| crystal | space group | theory | conventional cell volume (hexagonal axes) [Å³] | number of formula units Z |
|---|---|---|---|---|
| Y2Ta2Rh3 | R-3m | BEEF-vdW | 440.9 | 3 |